First-principles data

With r2SCAN meta-GGA, we obtain for K2Ge(IO3)6 (space group R-3, #148) a bulk modulus of 30 GPa. With OFR2, we obtain for Cd4SSe2Te (space group P4/mmm, #123) (3 GPa) a density of states within about 0.2 eV of the Fermi level of 0.128 states/eV per atom. With r2SCAN+rVV10, we obtain for Cs2NaAcCl6 (space group P2_1/c, #14) a mean Bader charge (Cs) of 0.88 e, a mean Bader charge (Na) of 0.88 e, a mean Bader charge (Ac) of 2.24 e and a mean Bader charge (Cl) of -0.81 e. Calculations on rocksalt NbN with r2SCAN meta-GGA yield a cohesive energy of 6.72 eV per atom. As measured, NbN (Fm-3m) has a cohesive energy of 7.49 eV per atom (NaCl type). With HSE06 hybrid DFT, we obtain for Cs4NpF10 (space group I4/m, #87) a calculated least direct gap of 1.70 eV. With r2SCAN meta-GGA, we obtain for Mg4Bi (space group P-3m1, #164) (remark: without LO-TO splitting) a highest zone-center phonon of 262 cm-1. With r2SCAN meta-GGA, we obtain for Cu2ZnSiS4 (space group Pmn2_1, #31) a lattice thermal conductivity along a at 300 K by the Boltzmann equation in r2SCAN of 7.62 W/(m K), a lattice thermal conductivity along b at 300 K by the Boltzmann equation in r2SCAN of 6.52 W/(m K), a lattice thermal conductivity along c at 300 K by the Boltzmann equation in r2SCAN of 8.58 W/(m K), a free path beyond which half of the heat is carried at 300 K by the Boltzmann equation in r2SCAN of 199.1 nm, a mean lattice thermal conductivity with one isotope of each element at 300 K by the Boltzmann equation in r2SCAN of 7.63 W/(m K) and a share of the heat-carrying phonons' scattering that is by four-phonon collisions at 300 K by the Boltzmann equation in r2SCAN of 13.5 %. Calculations on Ca2LaAu3 (space group Cmmm, #65) with r2SCAN meta-GGA yield an interband ε2 (0.5 eV) of 85, an interband ε2 (0.75 eV) of 33, an interband ε2 (1 eV) of 20, an interband ε2 (1.25 eV) of 12, an interband ε2 (1.5 eV) of 9.8 and an interband ε2 (2 eV) of 7.3.